Crystal  Space group  System  Functional  Remark  Dissolution energy from the elemental solute [eV]
Ga2Zn15Ca2  No. 166  Mn in dilute solid solution  r2SCAN  it replaces Zn; with a chemical potential of -0.11 eV for the replaced atom  -0.14
V5Ge3  No. 140  Ru in dilute solid solution  r2SCAN  it replaces V; with a chemical potential of -0.67 eV for the replaced atom  -0.52
molybdenum mononitride  No. 194  dilute Ba_Mo  r2SCAN  with a chemical potential of 0.0 eV for the replaced atom  4.37
Ni2YSi  No. 62  Sb in dilute solid solution  r2SCAN  it replaces Si; with a chemical potential of -1.57 eV for the replaced atom  -0.80
Mo6SrS8  No. 148  Cu in dilute solid solution  r2SCAN  it replaces Sr; with a chemical potential of -4.06 eV for the replaced atom  1.16
hexagonal niobium disilicide  -  Ga in dilute solid solution  r2SCAN  it replaces Si; with a chemical potential of -0.3 eV for the replaced atom  0.06
YPd2Ge2  I4/mmm  dilute Ru solute  r2SCAN  it replaces Pd; with a chemical potential of -0.97 eV for the replaced atom  -0.47